Sr2AlAsO6 (space group Fm-3m) by a learned potential, on a structure that the potential relaxed and DFT didn't → volume of the MLFF-optimized structure without DFT optimization 10.53 Å3/atom, MLIP formation energy (MLIP-relaxed structure, no DFT relaxation) -2.835 eV/atom, energy relative to competing phases from a machine-learning potential, on a geometry optimized with the potential but not with DFT 112 meV atom⁻¹